When CaHOBr in P63mc is calculated with PBEsol, the lowest optical phonon at the zone centre (negative if imaginary) is 48.63 cm⁻¹.
When Rh3Ru in Pm-3m (lattice parameters set to Rh3Co values) is calculated with optB86b-vdW, the lowest optical phonon at the zone centre (negative if imaginary) is 192.5 cm⁻¹.
We ran r²SCAN on a learned potential's paths on Ag diffusing interstitially in Ag2FeSnS4 in I-42m (ion charge: 1, path: the easiest that leads in all three directions) and found that its migration barrier in all three directions is 0.34 eV.
We ran r2SCAN on CaYAu2Ga4(011) in Amm2 (outermost layer Ca, subsurface Au) and found that its work function is 2.75 eV.
When KLiNpCl5 in C2/c is calculated with r²SCAN+rVV10, the formation energy is -2.31 eV per atom.
When Zr2V3Rh in R-3m is calculated with r2SCAN, the interband ε2 (3 eV) is 18 and the interband ε2 (5 eV) is 14.
We ran r2SCAN on Sm2PuN4 in Pbam (remark: 4f levels left out) and found that its calculated band gap is 0.71 eV.
When Te vacancy in Mg4TeSe3 in R3m is calculated with DD-RSH-CAM (remark: further charges may be stable), the transition level above valence band (+2/0) is 1.44 eV, the transition level below conduction band (+2/0) is 1.79 eV, the transition level above valence band (0/-1) is 3.10 eV and the transition level below conduction band (0/-1) is 0.13 eV.